## Ca2ScTaO6 [Fm-3m]
SevenNet-0 (machine-learned potential) results
unit cell volume: 525.7 Å³
number of atoms in the cell: 40
volume per atom: 13.14 Å³

## RhCoNi3 [Imm2]
GGA-PBEsol results
cell volume (Z = 2): 111.5 Å³

## La7Nb16N32 [Cm]
r²SCAN results
unit cell volume: 1401 Å³
number of formula units Z: 2

## YAg2Zn4 [I4/mmm]
r²SCAN results
conventional cell volume: 239.4 Å³
number of formula units Z: 2

## CoInTeO5 [P1]
r2SCAN+U+rVV10 results
unit-cell volume (16 atoms): 196.6 Å³

## K13Fe4O17 [P-1]
r2SCAN+U results
volume of the unit cell (34 atoms): 599.4 Å³

## Co3ZnSi5 [P3m1]
GFN1-xTB (tight binding) results
cell volume: 125.9 Å³
number of formula units Z: 1
volume per atom: 13.99 Å³

## Ir2PdNiSi4 [Pm]
MACE-MPA-0 (machine-learned potential) results
volume of the unit cell (Z = 1): 112.3 Å³

## GaAlAsSb [R3m]
PET-MAD-S 1.6 (machine-learned potential) results
unit cell volume (hexagonal axes): 310.1 Å³
number of formula units Z: 3
volume per atom: 25.84 Å³

## BaCa2MgCd5AsP5 [Cm]
r²SCAN results
cell volume: 710.7 Å³
number of formula units Z: 2
volume per atom: 23.69 Å³

## Ti6PtAg [Pm-3]
GGA-PBEsol results
volume of the unit cell (8 atoms): 126.7 Å³

## CaAgTe2 [P4/mmm]
MACE-MPA-0 (machine-learned potential) results
cell volume: 118.3 Å³
number of atoms in the cell: 4

## Ag6InSb [I4/mmm]
GGA-PBEsol results
unit-cell volume (Z = 2): 296.4 Å³

## Sr2SnO2SeS [Cm]
r²SCAN results
volume of the unit cell (Z = 2): 290.8 Å³

## Zr3Mn8Zn [P3m1]
r²SCAN results
unit cell volume: 191.6 Å³
number of atoms in the cell: 12

## Ti8Fe3Ni [P422]
HSE results
unit cell volume (Z = 1): 177.1 Å³
volume per atom: 14.76 Å³

## Sr2Pt [R-3m]
GGA-PBEsol results
unit cell volume (hexagonal axes): 330.4 Å³
number of atoms in the cell: 9
volume per atom: 36.71 Å³

## ZrHgS2 [R-3m]
r²SCAN results
conventional cell volume (hexagonal axes): 312.2 Å³
number of formula units Z: 3

## InGaTe2 [P4/mmm]
PW91 results
conventional cell volume: 116.5 Å³
number of formula units Z: 1

## SnSi7 [I-42m]
PET-MAD-S 1.6 (machine-learned potential) results
cell volume V: 348.0 Å³
number of formula units Z: 2

## Rh3Pt6B [R3m]
r²SCAN results
unit cell volume (hexagonal axes): 421.2 Å³
number of formula units Z: 3

## AgTaF6 [P4_2/mcm]
r²SCAN results
unit cell volume (16 atoms): 235.2 Å³

## MgTa2S4 [C2/m]
r²SCAN results
conventional cell volume: 253.0 Å³
number of atoms in the cell: 14

## Mg2Zr2Zn [I4/mmm]
MACE-MPA-0 (machine-learned potential) results
unit cell volume: 206.5 Å³
number of atoms in the cell: 10